formula & space group & system & functional & result \\
\hline
TaW2 & I4/mmm & on the lattice of TaNi2 & PET-OMAD-S (machine-learned potential) & lowest optical phonon at the zone centre (negative if imaginary) 237.7 cm⁻¹ \\
BaPbW₂O₈ & I4̄ & - & DFT-LDA & longitudinal speed of sound in a polycrystal 3.790 km/s; transverse speed of sound in a polycrystal 1.802 km/s; elastic Debye temperature 245.3 K \\